Simulation summary

We ran DFT (r2SCAN) on orthorhombic Au3 Lu1 (Pmmn, #59) and found that its Re(ε) at 633 nm is -9.2 and its imaginary permittivity ε″ at 633 nm is 16. We ran r2SCAN+U+rVV10 on triclinic Ni(UO₂)₂(PO₄)₂·12H₂O (P1̄, #2) and found that its H–O nearest-neighbor distance is 0.97 Å, its P–O nearest-neighbor distance is 1.54 Å, its U–O nearest-neighbor distance is 1.78 Å and its Ni–O nearest-neighbor distance is 2.05 Å. We ran r2SCAN+rVV10 on Pt(001) on In2O3(11−20) (corundum structure) (remark: this method failed a lab check: a work of adhesion's change between two substrates) and found that its ideal work of separation is 1.77 J/m², its work of adhesion Wad (at most 2γ_metal) is 1.77 J/m² and its θc is 107 degrees. When cubic Si (Pm3̄m, #221) ((001) biaxial strain, ε = +1.5%) is calculated with AM05, the electronic DOS in a window of about ±0.2 eV centered on the Fermi energy is 0.427 states/eV per atom and the mean carrier speed at the Fermi energy is 13.19 10⁵ m/s. When orthorhombic Al2 Mn3 Ti6 Tl1 (Cmmm, #65) is calculated with PET-OMat-S (machine-learned potential), the wavenumber of the lowest-lying optical phonon at the Brillouin zone centre (negative if imaginary) is 93.01 cm-1. We ran DFT (r2SCAN) on Cr3N (P6322) (-3% biaxial strain in the (0001) plane) and found that its wavenumber of the lowest-lying optical phonon at the Brillouin zone centre (negative if imaginary) is 138.2 cm-1. When the 121Sb Mössbauer spectrum of Au4SnSb (C2/m) is calculated with DFT (r2SCAN), the antimony isomer shift referenced to InSb is -2.98 mm/s, the e²qQ for Sb is 1.20 mm/s, the Vzz at the Sb nucleus is -2.73 ×10²¹ V/m² and the (Vxx − Vyy)/Vzz at the Sb site is 0.73. We ran DFT (r2SCAN) on La2Cu4AgAl3 (P-4m2) and found that its Vzz at the La nucleus is -6.36 ×10²¹ V/m², its (Vxx − Vyy)/Vzz at the La site is 0.55, its La quadrupolar coupling constant CQ (absolute value) is 31.7 MHz, its position of the highest-frequency peak in the lanthanum NQR spectrum is 6.57 MHz, its Vzz at the Ag nucleus is 11.5 ×10²¹ V/m² and its (Vxx − Vyy)/Vzz at the Ag site is 0.00. We ran hybrid DFT (HSE06) on tetragonal Fe1 Ni3 (I4/mmm, #139) and found that its electronic DOS in a window of about ±0.2 eV centered on the Fermi energy is 0.301 states/eV per atom, its electron spin polarization in an energy window around EF is -30.91 % and its maximum local spin moment is 3.457 μ_B. In the lab, Fe1 Ni3 (phase not stated) shows an ordered moment of 2.91 μB (for Fe). We ran hybrid DFT (HSE06) on tetragonal C5 Ta1 Ti4 (I4/m, #87) (P = 10 GPa) and found that its volume is 9.9 Å³/atom. When BeCuP (F-43m) is calculated with DFT (PBEsol), the wavenumber of the lowest-lying optical phonon at the Brillouin zone centre (negative if imaginary) is 228.4 cm-1, the one-third of the trace of the high-frequency dielectric tensor is 16.00, the mean phonon thermal conductivity κph at a temperature of 300 K is 4.721 W/m-K, the mean κ_lat of the monoisotopic crystal at T = 300 K is 4.747 W/m-K, the directionally averaged long-wavelength refractive index is 4.000 and the birefringence (ne − no) is 0.000. When tetragonal Ga5 Ni1 (I4/mcm, #140) is calculated with DFT (r2SCAN), the single-axis rms displacement u_rms (Ni, 0 K) is 0.044 Å and the single-axis rms displacement u_rms (Ga, 0 K) is 0.047 Å.